DFT results

crystal & symmetry & method & remark & result \\
\hline
La3Ni7Al2 & R-3m & DFT-r2SCAN & - & elastic constant (C11) 156 GPa; elastic constant (C12) 69.8 GPa; elastic constant (C13) 89.0 GPa; elastic constant (C33) 177 GPa; elastic constant (C44) 41.2 GPa; elastic constant (C14) 11.9 GPa \\
monoclinic Cu2P7 & C2/m & DFT-r2SCAN & - & elastic constant (C11) 150 GPa; elastic constant (C12) 40.4 GPa; elastic constant (C13) 41.6 GPa; elastic constant (C22) 175 GPa; elastic constant (C23) 22.4 GPa; elastic constant (C33) 176 GPa \\
monoclinic Y2SnTe4 & C2/m & r²SCAN+rVV10 & - & elastic constant (C11) 52.2 GPa; elastic constant (C12) 25.5 GPa; elastic constant (C13) 23.4 GPa; elastic constant (C22) 66.5 GPa; elastic constant (C23) 21.7 GPa; elastic constant (C33) 60.0 GPa \\
rhombohedral Ti3SbS8 & R-3m & r²SCAN+rVV10 & - & elastic constant (C11) 143 GPa; elastic constant (C12) 31.9 GPa; elastic constant (C13) 10.5 GPa; elastic constant (C33) 35.0 GPa; elastic constant (C44) 5.9 GPa; elastic constant (C14) 1.5 GPa \\
orthorhombic Ba2Pd2Cu & Immm & DFT-r2SCAN & - & elastic constant (C44) 13.7 GPa; elastic constant (C55) 11.4 GPa; elastic constant (C66) 27.8 GPa \\
tetragonal ZrRhIrSn & I-4m2 & DFT-r2SCAN & - & elastic constant (C11) 266 GPa; elastic constant (C12) 172 GPa; elastic constant (C13) 159 GPa; elastic constant (C33) 319 GPa; elastic constant (C44) 73.2 GPa; elastic constant (C66) 145 GPa \\
monoclinic Y3SbO3 & C2/m & DFT-r2SCAN & - & elastic constant (C11) 168 GPa; elastic constant (C12) 79.2 GPa; elastic constant (C13) 65.2 GPa; elastic constant (C22) 203 GPa; elastic constant (C23) 79.0 GPa; elastic constant (C33) 155 GPa \\
orthorhombic MgRh5Al6 & Immm & DFT-r2SCAN & - & elastic constant (C44) 116 GPa; elastic constant (C55) 46.5 GPa; elastic constant (C66) 118 GPa \\
AgZn3Al4 & C2/m & DFT-r2SCAN & - & elastic constant (C11) 120 GPa; elastic constant (C12) 63.8 GPa; elastic constant (C13) 72.5 GPa; elastic constant (C22) 137 GPa; elastic constant (C23) 75.2 GPa; elastic constant (C33) 146 GPa \\
monoclinic Y6SnTe3Se2 & C2/m & r²SCAN+rVV10 & - & elastic constant (C11) 119 GPa; elastic constant (C12) 35.9 GPa; elastic constant (C13) 53.2 GPa; elastic constant (C22) 119 GPa; elastic constant (C23) 52.5 GPa; elastic constant (C33) 103 GPa \\
triclinic BaGa2SiSe6 & P1 & r²SCAN+rVV10 & - & elastic constant (C11) 71.6 GPa; elastic constant (C12) 19.9 GPa; elastic constant (C13) 10.8 GPa; elastic constant (C22) 68.1 GPa; elastic constant (C23) 21.0 GPa; elastic constant (C33) 71.1 GPa \\
orthorhombic Sr6Fe(CN2)2N3 & P21212 & r²SCAN and PBEsol+U & - & elastic constant (C11) 122 GPa; elastic constant (C12) 45.2 GPa; elastic constant (C13) 36.8 GPa; elastic constant (C22) 101 GPa; elastic constant (C23) 36.4 GPa; elastic constant (C33) 99.1 GPa \\
monoclinic Ni2CrSe6 & C2/m & r²SCAN+rVV10 & - & elastic constant (C44) 20.8 GPa; elastic constant (C55) 6.6 GPa; elastic constant (C66) 1.0 GPa; elastic constant (C15) 2.2 GPa; elastic constant (C25) -8.2 GPa; elastic constant (C35) -8.3 GPa \\
orthorhombic ScZn2Sn2 & Cmcm & DFT-r2SCAN & - & elastic constant (C11) 136 GPa; elastic constant (C12) 55.7 GPa; elastic constant (C13) 42.9 GPa; elastic constant (C22) 103 GPa; elastic constant (C23) 56.9 GPa; elastic constant (C33) 133 GPa \\
monoclinic C14H16MnN2O6 & P21/c & r²SCAN+rVV10 & - & elastic constant (C11) 40.5 GPa; elastic constant (C12) 15.7 GPa; elastic constant (C13) 25.2 GPa; elastic constant (C22) 20.6 GPa; elastic constant (C23) 16.8 GPa; elastic constant (C33) 35.2 GPa \\
AgMo(SO4)2 & C2/m & r²SCAN+U & - & elastic constant (C46) -5.7 GPa \\
tetragonal Nb4NiSi & P4/mcc & DFT-r2SCAN & - & elastic constant (C11) 328 GPa; elastic constant (C12) 136 GPa; elastic constant (C13) 127 GPa; elastic constant (C33) 365 GPa; elastic constant (C44) 116 GPa; elastic constant (C66) 111 GPa \\
orthorhombic Ca8In2SiN4 & Ibam & DFT-r2SCAN & - & elastic constant (C11) 93.4 GPa; elastic constant (C12) 23.4 GPa; elastic constant (C13) 20.3 GPa; elastic constant (C22) 90.9 GPa; elastic constant (C23) 18.8 GPa; elastic constant (C33) 118 GPa \\
cubic NbPtGa & F-43m & DFT-r2SCAN & - & elastic constant (C11) 250 GPa; elastic constant (C12) 147 GPa; elastic constant (C44) 95.2 GPa \\
tetragonal ordered TiGa0.5Al0.5 & P4/mmm & DFT-r2SCAN & - & elastic constant (C11) 196 GPa; elastic constant (C12) 87.6 GPa; elastic constant (C13) 88.7 GPa; elastic constant (C33) 199 GPa; elastic constant (C44) 121 GPa; elastic constant (C66) 74.8 GPa \\
tetragonal ScMgCu4Al2 & P4/mmm & DFT-r2SCAN & - & elastic constant (C11) 197 GPa; elastic constant (C12) 44.7 GPa; elastic constant (C13) 89.8 GPa; elastic constant (C33) 155 GPa; elastic constant (C44) 70.6 GPa; elastic constant (C66) 30.7 GPa \\
monoclinic Fe2Pd5Au2 & C2/m & DFT-r2SCAN & - & elastic constant (C11) 208 GPa; elastic constant (C12) 157 GPa; elastic constant (C13) 139 GPa; elastic constant (C22) 205 GPa; elastic constant (C23) 159 GPa; elastic constant (C33) 217 GPa \\
monoclinic Ba2CaIn2As4 & C2/m & r²SCAN+rVV10 & - & elastic constant (C46) 2.3 GPa \\
orthorhombic Sr6CaSn3N2 & Cmmm & DFT-r2SCAN & - & elastic constant (C44) 31.3 GPa; elastic constant (C55) 32.1 GPa; elastic constant (C66) 31.9 GPa \\
tetragonal Sc5Si2Te & I4/mcm & DFT-r2SCAN & - & elastic constant (C11) 165 GPa; elastic constant (C12) 27.1 GPa; elastic constant (C13) 60.8 GPa; elastic constant (C33) 118 GPa; elastic constant (C44) 53.2 GPa; elastic constant (C66) 46.9 GPa \\
orthorhombic InAsSe3 & Cmc21 & r²SCAN+rVV10 & elastically unstable & elastic constant (C11) 107 GPa; elastic constant (C12) 18.8 GPa; elastic constant (C13) 37.0 GPa; elastic constant (C22) 40.2 GPa; elastic constant (C23) 10.5 GPa; elastic constant (C33) 91.3 GPa \\
Ba3Ir2Sn4 & C2/m & DFT-r2SCAN & - & elastic constant (C44) 19.9 GPa; elastic constant (C55) 12.9 GPa; elastic constant (C66) 22.4 GPa; elastic constant (C15) 7.0 GPa; elastic constant (C25) 2.7 GPa; elastic constant (C35) 0.7 GPa \\
GaCr3TiSe8 & R3m & DFT-r2SCAN & - & elastic constant (C11) 107 GPa; elastic constant (C12) 36.6 GPa; elastic constant (C13) 30.4 GPa; elastic constant (C33) 106 GPa; elastic constant (C44) 28.4 GPa; elastic constant (C14) 6.6 GPa \\
tetragonal CeRhSi3 & I4mm & DFT-r2SCAN & - & elastic constant (C11) 201 GPa; elastic constant (C12) 73.4 GPa; elastic constant (C13) 79.8 GPa; elastic constant (C33) 218 GPa; elastic constant (C44) 65.8 GPa; elastic constant (C66) 63.1 GPa \\
Fe4Ge & P-1 & DFT-r2SCAN & - & elastic constant (C24) -27.4 GPa; elastic constant (C25) -26.2 GPa; elastic constant (C26) -26.6 GPa; elastic constant (C34) 25.4 GPa; elastic constant (C35) -16.0 GPa; elastic constant (C36) 17.3 GPa \\
orthorhombic ZrCoNi & Imma & DFT-r2SCAN & - & elastic constant (C44) 91.5 GPa; elastic constant (C55) 73.0 GPa; elastic constant (C66) 60.5 GPa \\
Sc5ZrCo6 & Cmmm & DFT-r2SCAN & - & elastic constant (C44) 63.6 GPa; elastic constant (C55) 63.4 GPa; elastic constant (C66) 76.2 GPa \\